{"compound": "VTcBr6", "space_group": "R-3", "method": "r2SCAN+U+rVV10", "calculated bandgap [eV]": 0.62}
{"compound": "Cs2S2O7", "space_group": "Imm2", "method": "r2SCAN meta-GGA", "calculated bandgap [eV]": 5.78}